r2SCAN meta-GGA run on AsSe2Tl in P21/c finished: total magnetization = 0.00 μB per formula unit
r2SCAN meta-GGA run on Ho3Hg in Pnma (remark: 4f moments left out) finished: total magnetic moment per formula unit = 0.81 μB
r2SCAN meta-GGA run on BiCuSn3Se5 in P3m1 finished: total magnetic moment = 0.00 μB per formula unit
r2SCAN meta-GGA run on Cu4LaPt in F-43m finished: magnetic moment per formula unit = 0.00 μB